DFT results

Formula & Symmetry & Theory & Magnetic moment [μB per atom] \\
\hline
NaLiTlBi & F$\bar{4}$3m, cubic & r2SCAN+rVV10 & 0.00 \\